Computed values

Calculations on B on Si's site next to Ge on Si's site in β-Si3N4 [P63/m] with HSE06 (remark: some electrons of B_Si–Ge_Si(-3) may be the host's own; shallow levels aren't counted) yield a lowest stable charge state q_min of -3 e.